| formula | symmetry | case | method | result |
|---|---|---|---|---|
| N2S3O | Cc | - | r2SCAN+rVV10 shifted to the HSE06 gap | direct absorption onset at α = 1 μm⁻¹ 3.15 eV; computed onset energy in excess of the band gap E_g 0.10 eV; direct absorption onset at α = 10 μm⁻¹ 3.16 eV; direct optical absorption coefficient α at λ = 589 nm 0.00 per μm; ideal solar cell efficiency for a 0.5 μm thick absorber with direct absorption only 3.0 % |
| InSc3S6 | R3 | electrons in the conduction band | HSE06 with spin–orbit coupling | highest power factor normalised by the relaxation time at 300 K 18 ×10¹⁰ W/(m K² s); highest power factor normalised by the relaxation time at 600 K 36 ×10¹⁰ W/(m K² s); highest power factor normalised by the relaxation time at 900 K 45 ×10¹⁰ W/(m K² s) |